Computed values

Compound  Space group  Theory  Result
PdAuTe2  P4/mmm  r2SCAN+rVV10  volume of the unit cell 92.56 Å³; number of atoms in the cell 4; volume per atom 23.14 Å³
ZrAu<sub>4</sub>  I4/m  BEEF-vdW  unit cell volume 188.9 Å³; number of formula units Z 2; volume per atom 18.89 Å³
CsRbCaI<sub>4</sub>  I4mm  r²SCAN  unit cell volume (14 atoms) 707.9 Å³
Pd20Sn13  C2  r²SCAN  cell volume 2321 Å³; number of formula units Z 4
InAuSb<sub>2</sub>  Cmmm  PET-MAD-S 1.6 (machine-learned potential)  volume of the conventional unit cell 212.2 Å³; number of atoms in the cell 8
Ba<sub>8</sub>Ac<sub>2</sub>In<sub>5</sub>SbO<sub>20</sub>  Pmmm  r²SCAN  cell volume 613.4 Å³; number of formula units Z 1; volume per atom 17.04 Å³
zincblende Sn<sub>0.5</sub>Ge<sub>0.5</sub>  -  PET-OMat-S (machine-learned potential)  volume of the unit cell 239.9 Å³; number of atoms in the cell 8; volume per atom 29.99 Å³
NdNi4C4  No. 86  PBE  unit cell volume 189.9 Å³; number of formula units Z 2
K<sub>2</sub>Li<sub>2</sub>TiO<sub>4</sub>  P2<sub>1</sub>/c  r²SCAN  volume of the unit cell 510.8 Å³; number of atoms in the cell 36
In<sub>2</sub>B<sub>5</sub>P<sub>3</sub>As<sub>4</sub>  R3m  PBEsol  volume of the unit cell (hexagonal axes, Z = 3) 658.8 Å³; volume per atom 15.69 Å³
PbCdS<sub>2</sub>  P3m1  PBE+U  unit cell volume 123.0 Å³; number of atoms in the cell 4
BaMg<sub>2</sub>S<sub>3</sub>  Immm  HSE06  volume of the conventional unit cell 276.4 Å³; number of atoms in the cell 12; volume per atom 23.03 Å³
CuNi<sub>2</sub>Al<sub>3</sub>  P4/mmm  PBEsol  volume of the conventional unit cell (6 atoms) 72.54 Å³
zinc-blende CdSe  F-43m  PBEsol  unit cell volume (8 atoms) 225.9 Å³; volume per atom 28.24 Å³
ZrTiMo<sub>2</sub>N<sub>4</sub>  Pmmm  SevenNet-l3i5 (machine-learned potential)  conventional cell volume 85.16 Å³; number of formula units Z 1
KNaSbNbO<sub>6</sub>  F-43m  PET-OMAD-S (machine-learned potential)  volume of the conventional unit cell (Z = 4) 497.1 Å³